| formula | space group | method | remark | ΔHf [eV per atom] | experimental value |
|---|---|---|---|---|---|
| AgAl₆Ba₂Cu | #166 | HSE06 | - | -0.16 | - |
| γ-FeHO₂ | #63 | r2SCAN+U | - | -1.43 | formation enthalpy -552 kJ/mol (lepidocrocite (γ)) |
| As₂CuSb | #122 | MACE-MPA-0 (machine-learned potential) | - | 0.04 | - |
| Ag₂S₄SiSr | #23 | PET-MAD-S 1.6+D3(BJ) (machine-learned potential) | - | -1.10 | - |
| BaN₃NbSn | #9 | r2SCAN | - | -0.77 | - |
| La2YRhPd2Sn3 | Amm2 | r2SCAN | - | -0.98 | - |
| C₁₄H₁₁N₃O₅ | #2 | r2SCAN+rVV10 | - | -0.12 | - |
| CaNi2Sn2O7 | I4/mmm | HSE06 | not the ground state | -1.73 | - |
| Ag2BiSbS2Cl4 | Amm2 | LDA | - | -0.87 | - |
| LaMn₂Pt₃ | #191 | r2SCAN | - | -0.85 | - |
| EuLiTeF | P4/nmm | r2SCAN | - | -2.50 | - |
| Re₂Zr | #194 | r2SCAN | - | -0.41 | - |
| CsPb2GaCl8 | P-1 | r2SCAN+rVV10 | - | -1.58 | - |
| Cu₂H₃O₁₀S₂Tl | #12 | r2SCAN | - | -1.19 | - |
| Ge₂La₃Si₂ | #12 | r2SCAN | - | -0.86 | - |
| AgBaSTe₂Y | #63 | optB86b-vdW | doubtful: it includes the strain energy of another functional's geometry | -1.47 | - |
| B4N2PAs | R3m | SevenNet-l3i5 (machine-learned potential) | doubtful: it relaxed to a cell whose proportions differ from the given one's by over 8% | -0.15 | - |
| Au₅GeZn₄ | #123 | r2SCAN | - | -0.11 | - |
| Cl₅CoCsRb₂ | #140 | r2SCAN+U+rVV10 | - | -1.91 | - |
| AlMnSn | #129 | r2SCAN | - | -0.09 | - |
| AuTe₂Y | #160 | LDA | - | -0.66 | - |
| Ba7EuIr2O12 | R32 | r2SCAN | - | -2.46 | - |
| NV₂Zr | #129 | SevenNet-l3i5 (machine-learned potential) | - | -0.74 | - |
| Co₃FeMnNi₂Pt | #10 | r2SCAN+rVV10 | doubtful: it includes the strain energy of another functional's geometry | -0.16 | - |